Calculated properties

BiAlO3 (R-3c) by r2SCAN → unit-cell volume (hexagonal axes) 322.5 Å³, number of atoms in the cell 30
YPd5Ga (P4/mmm) by HSE06 → unit-cell volume 118.2 Å³, number of formula units Z 1
Fe₅Ir₃ (No. 65) by r2SCAN → unit-cell volume (16 atoms) 211.2 Å³
L12 Pt₃Y (No. 221) by rev-vdW-DF2 → unit-cell volume 68.55 Å³, number of formula units Z 1
C₃N₂Nb₂Ti₃ (No. 186) by r2SCAN → unit-cell volume 206.6 Å³, number of atoms in the cell 20
Mg₂Te₃Zn (No. 9) by r2SCAN → unit-cell volume (24 atoms) 767.0 Å³
Pd7Au (Fm-3m) by r2SCAN → unit-cell volume (32 atoms) 490.0 Å³
ordered Sn₀.₂₅Ge₀.₇₅ (No. 160) by PBEsol → unit-cell volume (hexagonal axes) 308.5 Å³, number of atoms in the cell 12
BInNP (No. 156) by PBE+D3(BJ) → unit-cell volume 64.14 Å³, number of formula units Z 1, volume per atom 16.04 Å³
Ba₃Sn₄Zn₄ (No. 71) by r2SCAN → unit-cell volume 634.7 Å³, number of atoms in the cell 22
gallium nitride by GFN1-xTB (tight binding) → unit-cell volume (Z = 2) 51.84 Å³
Ti4Mo3Rh (Pmmm) by r2SCAN+rVV10 → unit-cell volume (Z = 1) 122.0 Å³, volume per atom 15.25 Å³
CeSn3 (Pm-3m) by r2SCAN+D4 → unit-cell volume (4 atoms) 103.9 Å³
InLuN₂ (No. 166) by HSEsol → unit-cell volume (hexagonal axes, 12 atoms) 151.9 Å³
Pb4SSe2Te (F222) by GFN1-xTB (tight binding) → unit-cell volume 848.5 Å³, number of formula units Z 4
CuO₃Pr (No. 167) by HSE06 → unit-cell volume (hexagonal axes) 338.1 Å³, number of formula units Z 6, volume per atom 11.27 Å³
fluorite MgF2 (Fm-3m) by PBE+D3 → unit-cell volume 126.3 Å³, number of atoms in the cell 12, volume per atom 10.52 Å³
BInN₄Sc₂ (No. 160) by PBEsol → unit-cell volume (hexagonal axes, 24 atoms) 241.3 Å³
CdRh₂Sn (No. 225) by mBEEF → unit-cell volume (Z = 4) 258.5 Å³
BaLaO₆Ti₂ (No. 123) by r2SCAN → unit-cell volume (Z = 1) 124.6 Å³, volume per atom 12.46 Å³
CrTe2 (Pa-3) by SevenNet-l3i5 (machine-learned potential) → unit-cell volume 300.0 Å³, number of formula units Z 4, volume per atom 25.00 Å³
Cd₂PdPt₃Y₂ (No. 8) by PET-MAD-S 1.6 (machine-learned potential) → unit-cell volume (16 atoms) 320.6 Å³
FeMoO₆Pb₂ (No. 123) by PBEsol → unit-cell volume 122.8 Å³, number of formula units Z 1, volume per atom 12.28 Å³
AlGaTiZn (No. 47) by PET-MAD-S 1.6 (machine-learned potential) → unit-cell volume (Z = 1) 59.75 Å³